Task: estimate the DFT (PBEsol) result for a (11-20)-oriented L11 NiCu surface (space group R-3m) (film thickness 4.9 Å).
Answer: density of states N(E) averaged over approximately EF ± 0.2 eV 1.247 states/eV per atom and spin polarization near the Fermi level -64.77 %

Task: estimate the DFT (PBEsol) result for HfTaCN (space group P4/mmm) (on the lattice of TiTaCN).
Answer: density of states N(E) averaged over approximately EF ± 0.2 eV 0.269 states/eV per atom, average Fermi velocity 10.04 10⁵ m/s, direction-averaged Drude plasma frequency 8.452 eV, Drude plasma frequency for light polarized in the basal plane 8.272 eV, ωp ∥ c 8.802 eV and product of resistivity and electron mean free path, averaged over directions 7.007 10⁻¹⁶ Ω m²

Q: What does PBEsol+SOC give for B2 HfRu (space group Pm-3m)?
A: The density of states N(E) averaged over approximately EF ± 0.2 eV is 0.232 states/eV per atom and the average Fermi velocity is 7.165 10⁵ m/s.

Q: What does SCAN give for Sn2Ga2Te5 (space group P-3m1) (remark: doubtful)?
A: The density of states N(E) averaged over approximately EF ± 0.2 eV is 0.421 states/eV per atom.